Computed values

## trigonal Ba6PtZn (P-31c)
r2SCAN meta-GGA results
field gradient Vzz (Ba): -7.23 ×10²¹ V/m²
quadrupole coupling size (Ba): 41.2 MHz
highest NQR line (Ba): 20.8 MHz
field gradient Vzz (Zn): 0.61 ×10²¹ V/m²
field gradient's asymmetry (Zn): 0.00

## rhombohedral NaMgGa(SO4)3 (R3c)
r2SCAN meta-GGA results
field gradient Vzz (S): -2.29 ×10²¹ V/m²
field gradient's asymmetry (S): 0.56
quadrupole coupling size (S): 3.84 MHz
highest NQR line (S): 2.01 MHz

## orthorhombic RbSr4(BO3)3 (Ama2)
r2SCAN meta-GGA results
field gradient Vzz (Rb): -4.63 ×10²¹ V/m²
field gradient's asymmetry (Rb): 0.61
quadrupole coupling size (Rb): 14.9 MHz
highest NQR line (Rb): 7.92 MHz

## tetragonal HfRh2Ag (P4/mmm)
r2SCAN meta-GGA results
field gradient Vzz (Ag): -4.82 ×10²¹ V/m²
field gradient's asymmetry (Ag): 0.00

## monoclinic ScPd3Pt (C2/m)
r2SCAN meta-GGA results
field gradient Vzz (Sc): -1.52 ×10²¹ V/m²
field gradient's asymmetry (Sc): 0.86
quadrupole coupling size (Sc): 8.10 MHz
highest NQR line (Sc): 1.60 MHz

## ZrRh4Sn6 (I-42m)
r2SCAN meta-GGA results
field gradient Vzz (Zr): 3.66 ×10²¹ V/m²
field gradient's asymmetry (Zr): 0.00
quadrupole coupling size (Zr): 15.6 MHz
highest NQR line (Zr): 4.68 MHz
field gradient Vzz (Rh): -2.97 ×10²¹ V/m²
field gradient's asymmetry (Rh): 0.75

## orthorhombic BiBO3 (Pna2_1)
r2SCAN meta-GGA results
field gradient Vzz (Bi): -33.6 ×10²¹ V/m²
field gradient's asymmetry (Bi): 0.32
quadrupole coupling size (Bi): 342 MHz
highest NQR line (Bi): 56.6 MHz
field gradient Vzz (B): 3.09 ×10²¹ V/m²
field gradient's asymmetry (B): 0.08

## hexagonal NbCrAlC (P6_3mc)
r2SCAN meta-GGA results
field gradient Vzz (Nb): 5.19 ×10²¹ V/m²
field gradient's asymmetry (Nb): 0.18
quadrupole coupling size (Nb): 40.2 MHz
highest NQR line (Nb): 6.68 MHz
field gradient Vzz (Cr): 1.71 ×10²¹ V/m²
field gradient's asymmetry (Cr): 0.39

## orthorhombic Ra3SrS4 (Cmmm)
r2SCAN+rVV10 results
field gradient Vzz (Sr): 0.96 ×10²¹ V/m²
field gradient's asymmetry (Sr): 0.12
quadrupole coupling size (Sr): 7.11 MHz
highest NQR line (Sr): 1.18 MHz

## rhombohedral Y6TaO12 (R-3)
r2SCAN meta-GGA results
field gradient Vzz (Y): -8.19 ×10²¹ V/m²
field gradient's asymmetry (Y): 0.67
field gradient Vzz (Ta): 25.7 ×10²¹ V/m²
field gradient's asymmetry (Ta): 0.32
quadrupole coupling size (Ta): 1974 MHz
highest NQR line (Ta): 419 MHz

## hexagonal Y3PdCd3Ge2 (P-62m)
r2SCAN meta-GGA results
field gradient Vzz (Y): 2.05 ×10²¹ V/m²
field gradient's asymmetry (Y): 0.66
field gradient Vzz (Pd): 3.17 ×10²¹ V/m²
field gradient's asymmetry (Pd): 0.00
quadrupole coupling size (Pd): 50.5 MHz
highest NQR line (Pd): 15.2 MHz

## rhombohedral CuPO3 (R-3)
r2SCAN meta-GGA results
field gradient Vzz (Cu): -6.94 ×10²¹ V/m²
field gradient's asymmetry (Cu): 0.44
quadrupole coupling size (Cu): 36.9 MHz
highest NQR line (Cu): 19.0 MHz
field gradient Vzz (P): -6.83 ×10²¹ V/m²
field gradient's asymmetry (P): 0.58

## tetragonal Rb3SiF7 (P4/mbm)
r2SCAN meta-GGA results
field gradient Vzz (Si): -0.27 ×10²¹ V/m²
field gradient's asymmetry (Si): 0.76

## tetragonal V2Ni9Pt (P4/mmm)
r2SCAN meta-GGA results
field gradient Vzz (V): 0.08 ×10²¹ V/m²
field gradient's asymmetry (V): 0.00
highest NQR line (V): 0.022 MHz

## orthorhombic ordered Rb0.25K0.75Br (Cmmm)
r2SCAN+rVV10 results
field gradient Vzz (Rb): 0.47 ×10²¹ V/m²
field gradient's asymmetry (Rb): 0.91
quadrupole coupling size (Rb): 1.51 MHz
highest NQR line (Rb): 0.853 MHz

## Ra2CaC6O6N6 (R-3)
r2SCAN meta-GGA results
field gradient Vzz (Ra): 31.3 ×10²¹ V/m²
field gradient's asymmetry (Ra): 0.00
field gradient Vzz (Ca): -2.17 ×10²¹ V/m²
field gradient's asymmetry (Ca): 0.00
quadrupole coupling size (Ca): 2.14 MHz
highest NQR line (Ca): 0.458 MHz

## C10H16CuIN4Se2 (C2/c)
r2SCAN+rVV10 results
field gradient Vzz (Cu): 7.17 ×10²¹ V/m²
field gradient's asymmetry (Cu): 0.31
quadrupole coupling size (Cu): 38.1 MHz
highest NQR line (Cu): 19.4 MHz
field gradient Vzz (Se): 55.1 ×10²¹ V/m²
field gradient's asymmetry (Se): 0.45

## orthorhombic Ag5SbS4 (Immm)
r2SCAN meta-GGA results
field gradient Vzz (Sb): -1.21 ×10²¹ V/m²
field gradient's asymmetry (Sb): 0.12
quadrupole coupling size (Sb): 15.9 MHz
highest NQR line (Sb): 4.75 MHz

## rhombohedral Sc2PSe (R-3m)
r2SCAN meta-GGA results
field gradient Vzz (Se): 1.35 ×10²¹ V/m²
field gradient's asymmetry (Se): 0.00

## BaCaMgAsP (Cmc21)
r2SCAN+rVV10 results
field gradient Vzz (Ba): 8.09 ×10²¹ V/m²
field gradient's asymmetry (Ba): 0.82
quadrupole coupling size (Ba): 46.2 MHz
highest NQR line (Ba): 25.5 MHz
field gradient Vzz (Ca): 1.63 ×10²¹ V/m²
field gradient's asymmetry (Ca): 0.06

## monoclinic Cs2SrCeO4 (P2/m)
r2SCAN meta-GGA results
field gradient Vzz (Sr): 10.8 ×10²¹ V/m²
field gradient's asymmetry (Sr): 0.53
quadrupole coupling size (Sr): 79.5 MHz
highest NQR line (Sr): 12.9 MHz
field gradient Vzz (Ce): 23.8 ×10²¹ V/m²
field gradient's asymmetry (Ce): 0.29

## orthorhombic BaIrZn2 (Cmcm)
r2SCAN meta-GGA results
field gradient Vzz (Ba): -12.7 ×10²¹ V/m²
field gradient's asymmetry (Ba): 0.73
quadrupole coupling size (Ba): 72.6 MHz
highest NQR line (Ba): 39.4 MHz
field gradient Vzz (Zn): 8.25 ×10²¹ V/m²
field gradient's asymmetry (Zn): 0.09

## tetragonal BaCa2Zn (I4/mmm)
r2SCAN meta-GGA results
field gradient Vzz (Ba): 0.68 ×10²¹ V/m²
field gradient's asymmetry (Ba): 0.00
quadrupole coupling size (Ba): 3.88 MHz
highest NQR line (Ba): 1.94 MHz
field gradient Vzz (Zn): 0.53 ×10²¹ V/m²
field gradient's asymmetry (Zn): 0.00

## cubic Ti2Rh6H (Fm-3m)
r2SCAN meta-GGA results
field gradient Vzz (Ti): 0.00 ×10²¹ V/m²
field gradient Vzz (Rh): -2.23 ×10²¹ V/m²
field gradient's asymmetry (Rh): 0.00
field gradient Vzz (H): 0.00 ×10²¹ V/m²